Computed values

In4AlGaN6 (space group Pm), +1% uniaxial strain along [100] / HSE / first-shell N bond distance (max.) 2.190 angstrom / average lateral strain -0.290 %